DFT results

At the r2SCAN, with independent particles level, CTi2 in P42/mnm, no. 136 (gap: HSE06, wavelength: 248, period: 100, width: 30, height: 150) shows a Re(ñ) of the film at 248 nm of 2.43 and an extinction coefficient k of the film at 248 nm of 1.67.